DFT (r2SCAN) run on orthorhombic Sc₃Mn₂RuGe₃ (Amm2) finished: 3d-projected local density of states at the Fermi level per eV per scandium atom = 0.61, 3d-projected local density of states at the Fermi level per eV per manganese atom = 0.76, 4d-projected local density of states at the Fermi level per eV per ruthenium atom = 0.63, 4s-projected local density of states at the Fermi level per eV per germanium atom = 0.012, 4p-projected local density of states at the Fermi level per eV per germanium atom = 0.15
r2SCAN+rVV10 run on orthorhombic Zr₃Ni₄Sb₂As₂ (Fmm2), neutral v_As, 33-atom host supercell, chemical potentials taken from the elemental phases finished: defect formation enthalpy ΔH_f = 5.34 eV
DFT (r2SCAN) run on tetragonal Sc₅ZrAl₄ (P4/mmm) finished: resistivity–mean free path product along the worst axis = 46.1 ×10⁻¹⁶ Ω m²
HSE06 + spin-orbit coupling run on Sr2Sb2O2Se3 (C2/m) finished: undoped Seebeck coefficient α at 600 K (scattering rate ∝ DOS) = 354 μV/K, undoped Seebeck coefficient α at 900 K (scattering rate ∝ DOS) = 289 μV/K
DFT (r2SCAN) run on orthorhombic Ni₃Sn (Pmmn) finished: cell parameter a = 4.229 Å, cell length b = 5.287 Å, lattice constant c = 4.496 Å, mass density = 9.740 g cm⁻³, avg. NN distance r_NN = 2.532 Å, shortest interatomic distance d_min = 2.512 Å
HSE06+D3(BJ) run on ZrNb3S8 (P-3m1) finished: lowest q = 0 optical phonon frequency ν_opt (minus sign if imaginary) = 117.6 cm^-1
DFT (r2SCAN) run on rhombohedral Ca₃Mg₂Cu₇ (R3̄m) finished: 3d-projected electron count per Cu site in the occupied bands = 9.8, Cu 3d-band center vs. E_F (occupied states) = -3.02 eV
DFT (r2SCAN) run on Ca2CuFeO3S (P4/nmm), neutral O vacancy, site 4f at 0.75 0.25 0.29, O-rich finished: E_f (unrelaxed) = 4.98 eV, total magnetic moment change ΔM = 0.0 μB